DFT results

* VPbNaO$_5$ (C2/c): r2SCAN hole effective mass m$_h$* at 2° from [001] 1.6 mₑ, hole effective mass along b 3.9 mₑ, hole mass 2° off the bc-plane normal 7.1 mₑ
* C$_8$H$_{15}$FN$_6$O$_4$S (P$\bar{1}$): r2SCAN+rVV10 m$_e$* (DOS) 7.0 mₑ, effective density of states at the conduction band edge at 300 K 4.6e+20 cm^-3, energy separation between the two lowest conduction bands 0.25 eV, m$_h$* 13 mₑ, valence-band density-of-states effective mass 11 mₑ, valence band effective density of states N$_v$ at 300 K 9.3e+20 cm^-3
* NaUI4Cl2 (C2): r2SCAN+U electron mass parallel to the a-axis 6.5 mₑ
* AlCuTe$_2$ (I$\bar{4}$2d), (100)-plane biaxial strain: +3%: PBEsol lowest optical phonon frequency at Γ (imaginary shown as negative) 59.56 cm^-1
* VPbNa$_2$Cl$_6$ (R3): r2SCAN+U+rVV10 nearest-neighbour bond length d(V–Cl) 2.52 Å, nearest-neighbour bond length d(Na–Cl) 2.69 Å, nearest-neighbour bond length d(Pb–Cl) 2.83 Å
* NbS2I2 (C2/m): r2SCAN formation energy from the elements -0.8 eV per atom
* MnTiV2O6 (P1): r2SCAN+U elastic modulus c$_{45}$ -14.3 GPa, elastic modulus c$_{46}$ -3.3 GPa, elastic modulus c$_{56}$ -6.2 GPa
* SrCu6Sn6 (Immm): r2SCAN resistivity–mean free path product along the worst axis 23.8 ×10⁻¹⁶ Ω m²
* InAgP$_2$O$_7$ (P2$_1$/c): r2SCAN number of 4d electrons per silver atom in filled states 9.9, centre of gravity of the occupied Ag 4d states with respect to the top of the valence band -0.85 eV, number of 5s electrons per indium atom in filled states 0.5, centre of gravity of the occupied In 5s states with respect to the top of the valence band -7.27 eV, number of 5p electrons per indium atom in filled states 0.8, centre of gravity of the occupied In 5p states with respect to the top of the valence band -5.55 eV
* ZnRb$_2$F$_6$ (Fm$\bar{3}$m): r2SCAN dE_g/dP -19.2 meV/GPa, calculated volumetric deformation potential of the energy gap 0.40 eV, calculated volume deformation potential of the minimum direct band gap 0.19 eV, fractional change in magnetic moment per fractional change in volume 0.07, bulk modulus B 20.8 GPa
* Hf2ZrMn (P4/mmm): r2SCAN DOS at the Fermi level 0.97 per eV per atom
* Sr2IrZn6 (P-3m1): r2SCAN magnitude of e²qQ/h at the Zn site 16.1 MHz, highest nuclear quadrupole resonance frequency of zinc 4.78 MHz
* Ca3ZnO4 (P4/mmm), holes: HSE06 + spin-orbit coupling 600 K Seebeck coefficient when doped to 1e+18 carriers per cubic centimeter 794 μV/K, 600 K Seebeck coefficient when doped to 1e+19 carriers per cubic centimeter 596 μV/K, 600 K Seebeck coefficient when doped to 1e+20 carriers per cubic centimeter 398 μV/K, 600 K Seebeck coefficient when doped to 1e+21 carriers per cubic centimeter 202 μV/K
* Hg$_3$Fr$_2$Po$_2$ (C2/m): r2SCAN+rVV10 EFG tensor eigenvalue V$_{zz}$ for Fr 12.8 ×10²¹ V/m², η of the EFG at Fr 0.30, EFG tensor eigenvalue V$_{zz}$ for Po 67.2 ×10²¹ V/m², η of the EFG at Po 0.86
* GaNbRh$_2$ (Fm$\bar{3}$m): r2SCAN magnetic moment 0.3 Bohr magnetons per atom
* AuCu$_2$Pt$_5$ (Pbam): r2SCAN CIELAB lightness L* 87, color coordinate a* -1, CIELAB b* 3, C* value in CIELAB color space 3